DFT-r2SCAN predicts that Mg₂FeIrGe₂ (Ibam) has a worst-axis ρ0λ of 89.1 ×10⁻¹⁶ Ω m². DFT-r2SCAN predicts that CeCo9Ga4 (I4/mcm) has a magnetization of 0.82 T and a degree of spin polarisation at the Fermi energy of -52 %.